| Crystal | Space group | Case | Method | Result |
|---|---|---|---|---|
| MgMn2(PO4)2F2 | P-1 | - | r2SCAN+U | energy above the convex hull 55 meV atom⁻¹; volumetric mass density 3.43 g/cm³ |
| SrCaSb₂As₂ | Pm | - | r2SCAN+rVV10 | width of the energy range where the principal components of Re ε differ in sign 0.14 eV; average interband ε₂ between 800 and 2500 nm 33 |
| Li₄Ba₃As₄ | Immm | - | r2SCAN | energy above the convex hull 0.0 meV atom⁻¹; cohesion energy 3.29 eV per atom; volumetric mass density 4.58 g/cm³ |
| LaP₂ | Cc | conduction electrons | HSE06 with spin–orbit coupling | thermopower at 600 K for a doping level of 1e+18 cm⁻³ -516 uV/K; thermopower at 600 K for a doping level of 1e+19 cm⁻³ -320 uV/K; thermopower at 600 K for a doping level of 1e+20 cm⁻³ -147 uV/K; thermopower at 600 K for a doping level of 1e+21 cm⁻³ -56 uV/K |